DFT results

Formula & Space group & Theory & Remark & Result \\
\hline
CdGaPTe & #160 & PET-OMAD-S (machine-learned potential) & - & bulk elastic modulus 54 GPa \\
AuSb$_2$F$_{12}$ & #2 & r2SCAN+rVV10 & - & heat of formation -2.17 eV/atom \\
Al10Si2O19 & Pm & DFT-r2SCAN & - & band center of the strongest IR absorption 841 cm-1; band strength A of the most intense IR absorption 1616 km/mol; sum of IR intensities 22366 km/mol; maximum polar LO phonon wavenumber 1260 cm-1 \\
Cs2AgBiI6 & Fm-3m & r2SCAN+rVV10 & - & energy above hull (E$_{hull}$) 14 meV/atom; atomization energy per atom 2.60 eV/atom; density 5.15 g/cm3; formation energy with SOC -0.959 eV/atom \\
pyrochlore La2Ti2O7 & Fd-3m & DFT-r2SCAN & has imaginary modes; without LO-TO splitting & maximum zone-center phonon frequency (no LO-TO splitting) 716 cm-1 \\
Pd$_{12}$Sn$_3$Bi & #123 & DFT-r2SCAN & - & unscreened intraband plasma energy 2.59 eV; minimum unscreened ħω_p over polarizations 2.25 eV; LSPR quality factor −ε′/ε″ (λ = 633 nm) 0.28; total solar absorptance of an opaque surface 35 %; daylight transmittance of a 10 nm film 15 %; hyperbolic spectral bandwidth Δ(ħω) 0.00 eV \\
Cs2ZnSiS4 & Fddd & DFT-r2SCAN & - & r2SCAN E$_g$ w/o SOC 3.74 eV \\
CrVO4-type TiPO4 & Cmcm & r2SCAN+U & - & phonon cut-off frequency ν$_{max}$ 1183 cm-1; highest long-wavelength LO phonon frequency ω$_{LO}$ 1182 cm-1; mean phonon frequency 505 cm-1; first-moment Debye temperature 970 K; largest frequency gap in the phonon band structure 239 cm-1; ZPVE 94.0 meV/atom \\
RbLaPdO$_3$ & #12 & DFT-r2SCAN & - & principal EFG component V$_{zz}$ at the Rb site -4.69 ×10²¹ V/m²; asymmetry parameter η of the Rb EFG tensor 0.06; unsigned quadrupole coupling constant (QCC) of Rb 15.1 MHz; Rb NQR frequency ν$_{NQR}$ (highest line) 7.57 MHz; principal EFG component V$_{zz}$ at the La site 5.87 ×10²¹ V/m²; asymmetry parameter η of the La EFG tensor 0.82 \\
Y2RuPdAl4 & Amm2 & DFT-r2SCAN & - & avg. Bader charge (Y) 1.64 e; avg. Bader charge (Ru) -3.76 e; avg. Bader charge (Pd) -3.18 e; avg. Bader charge (Al) 0.91 e \\
Y$_5$Si$_3$ & #193 & DFT-r2SCAN & - & elongation of the Wulff polyhedron 1; flatness of the equilibrium crystal habit 1.25; percentage of total facet area from the dominant form in the equilibrium morphology 25 %; surface energy weighted by Wulff facet area fractions 1.31 J m⁻²; 5 nm particle formation energy -0.534 eV/atom; degree of sphericity of the equilibrium crystal habit 0.97 \\
Fe$_3$Rh$_2$Ir$_3$ & #47 & r2SCAN with spin–orbit coupling & - & Rh orbital moment for magnetization along the a axis 0.002 μB \\